trigonal LiPtF6 (P-31c) | DFT-r2SCAN | m(Pt): 0.36 μ_B | m(F): 0.08 μ_B